Simulation summary

FeGa3 (P42/mnm), interstitial H by r²SCAN with HSE06 band edges (remark: further charges may be stable) -> transition level (+1/−1) above E<sub>v</sub> 0.82 eV, transition level (+1/−1) below E<sub>c</sub> 0.16 eV
MgZn<sub>2</sub>(AsO<sub>4</sub>)<sub>2</sub> (P2<sub>1</sub>/c), arsenic vacancy by HSE06 -> double acceptor level (−1/−2) above E<sub>v</sub> 2.99 eV, double acceptor level (−1/−2) below E<sub>c</sub> 1.90 eV, triple acceptor level (−2/−3) above E<sub>v</sub> 3.92 eV, triple acceptor level (−2/−3) below E<sub>c</sub> 0.97 eV, transition level (−3/−5) above E<sub>v</sub> 4.55 eV, transition level (−3/−5) below E<sub>c</sub> 0.34 eV
bixbyite diindium trioxide, oxygen–gallium complex (O<sub>i</sub>–Ga<sub>In</sub>) by PBE0 (remark: Ga_In–O_i(-2) is lower with its parts further apart; at or just beyond a band edge in HSE06) -> transition level (0/−2) above E<sub>v</sub> 3.18 eV, transition level (0/−2) below E<sub>c</sub> 0.12 eV
orthorhombic scandium tungstate, tungsten self-interstitial by HSE06 -> donor level (+1/0) above E<sub>v</sub> 4.68 eV, donor ionization energy (+1/0) 1.07 eV, acceptor ionization energy (0/−1) 4.88 eV, acceptor level (0/−1) below E<sub>c</sub> 0.87 eV
Sn2O(CN2) (Pccn), interstitial N by r²SCAN with HSE06 band edges -> transition level (−1/−3) above E<sub>v</sub> 0.94 eV, transition level (−1/−3) below E<sub>c</sub> 1.06 eV
Ba<sub>2</sub>ZnF<sub>6</sub> (I4/mmm), sulfur incorporated on the fluorine sublattice, site 4c at 0 0.5 0 by r²SCAN with HSE06 band edges (remark: further charges may be stable) -> double donor level (+2/+1) above E<sub>v</sub> 0.97 eV, double donor level (+2/+1) below E<sub>c</sub> 6.36 eV, donor level (+1/0) above E<sub>v</sub> 2.12 eV, donor ionization energy (+1/0) 5.21 eV, acceptor ionization energy (0/−1) 2.55 eV, acceptor level (0/−1) below E<sub>c</sub> 4.78 eV
beta-RbNdMo<sub>2</sub>O<sub>8</sub>, niobium incorporated on the molybdenum sublattice by HSE06 (remark: 4f levels left out) -> transition level (+1/−1) above E<sub>v</sub> 1.64 eV, transition level (+1/−1) below E<sub>c</sub> 3.49 eV
ordered CdTe<sub>0.25</sub>Se<sub>0.75</sub> (P-43m), fluorine incorporated on the tellurium sublattice by HSE06 (remark: further charges may be stable) -> donor level (+1/0) above E<sub>v</sub> 1.41 eV, donor ionization energy (+1/0) 0.01 eV